Formula & Symmetry & Functional & Remark & ΘCW [K] \\
\hline
RbCoTiS3 & P21/m & r2SCAN & With all its spins parallel, the crystal lies 25 meV per spin above this order in r2SCAN, which is far less than in the model. So its spins don't follow the model, and none of these values can be relied on & -323 \\
SrMnSeO6 & P312 & r2SCAN+U & - & -6.2 \\
LuCo3B2 & P6/mmm & r2SCAN & - & 74 \\
MgTaF6 & C2/m & r2SCAN & - & -1.6 \\
Gd3Si2S8Br & C2/c & r2SCAN & - & 2.3 \\
TiCoIn5 & P4/mmm & r2SCAN & The state that began with all its spins parallel has lost its moments, and lies 43 meV per spin above this order in r2SCAN, which is far less than parallel spins do in the model. So its spins don't follow the model, and none of these values can be relied on & -382 \\
Co3Ge & P63/mmc & r2SCAN & - & 896 \\
CeMnI6 & P-31m & r2SCAN+U+rVV10 & - & 3.5 \\